Computed values

OsCoCa2O6 (space group I4/m) was studied in DFT (PBEsol), where its calculated band gap equals 0.00 eV.

Within HSE06 hybrid DFT, TiMnS4 (space group P2/m) is found to have a calculated band gap of 0.53 eV.

SrBaTe2 (space group R-3m) (+3% uniaxial strain along [11-20], other dimensions held) was studied in RS-DDH, where its calculated band gap equals 2.71 eV.

Within r2SCAN meta-GGA, LiTiRhSn (space group F-43m) is found to have a calculated band gap of 1.20 eV.

Within HSE06 with spin-orbit coupling, W3SeS5 (space group Cc) is found to have a calculated band gap of 1.48 eV.

MoTa7 (space group I4/mmm) (+1% biaxial strain in the (001) plane) was studied in TM, where its calculated band gap equals 0.00 eV.

When VN (NaCl type, Fm-3m) at ambient pressure is measured, the band gap is 0 eV (a metal, no gap). cubic VN (at 8 GPa) was studied in HSEsol, where its calculated band gap equals 0.00 eV.

AlHg2CuTe4 (space group Pmn21) was studied in GW (G₀W₀@HSE06), where its calculated band gap equals 0.91 eV.

CeTlNa2Br6 (space group R3) was studied in HSE06 hybrid DFT, where its calculated band gap equals 4.56 eV.

Within HSE06 hybrid DFT, InNaAs (space group C2/m) is found to have a calculated band gap of 0.74 eV.

Within r2SCAN meta-GGA, B2Al3P3Sb2 (space group R3m) is found to have a calculated band gap of 0.00 eV.

MoPd2 (space group Cmcm) was studied in DFT (PBEsol), where its calculated band gap equals 0.00 eV.